Compound	Symmetry	Theory	Remark	Result
γ-LiFeO2	I41/amd	r²SCAN+U	-	total spin moment 0.00 μB/formula unit
anti-ThCr2Si2-type BiGd$_{2}$O$_{2}$	-	PBEsol+U	other calculations of this phase find no net moment	total magnetic moment per formula unit 14.01 μB
LiSr2PuSe4	P2/m	r²SCAN+rVV10	-	magnetic moment per formula unit 0.00 μB
C$_{4}$HfZr$_{4}$	P4$_{1}$, No. 76	DFT (r2SCAN)	-	magnetic moment per formula unit 0.00 μB
O$_{6}$RuSr$_{2}$Zr	Fm$\bar{3}$m, No. 225	PBEsol+SOC	-	total magnetic moment 2.00 μB/formula unit
HfZrCl8	Pma2	DFT (PBE)	-	magnetic moment 0.00 μB/formula unit
Au$_{2}$BiCs$_{4}$P	Amm2, No. 38	r²SCAN+rVV10	-	total spin moment 0.00 μB per formula unit
InSr$_{2}$Tl	Fm$\bar{3}$m, No. 225	DFT (r2SCAN)	-	magnetic moment 0.03 μB per formula unit
Al$_{2}$Co$_{2}$Cu	Cm, No. 8	hybrid DFT (HSE06)	another spin order may be lower	total spin moment 3.48 μB/formula unit
B$_{2}$BaOs$_{4}$Re$_{2}$	I4/mmm, No. 139	BEEF-vdW	-	magnetic moment 0.00 μB/formula unit
PbZrSi2O8	I-4m2	r²SCAN+rVV10	-	net moment per formula unit 0.00 μB
MnS2	Pa-3	RPBE	other calculations of this phase find no net moment	total magnetic moment 1.01 μB/formula unit
BFeMo	Fmmm, No. 69	DFT (PBE)	-	total magnetic moment 0.00 μB/formula unit
O$_{64}$SbSc$_{31}$	Cm, No. 8	DFT (r2SCAN)	-	magnetic moment 0.00 μB per formula unit
Sr10Fe10O29	Pmmm	r²SCAN+U	-	magnetic moment 6.83 μB/formula unit
Ca$_{2}$O$_{12}$Sc$_{6}$Sr	P$\bar{3}$, No. 147	r²SCAN+rVV10	-	total spin moment 0.00 μB per formula unit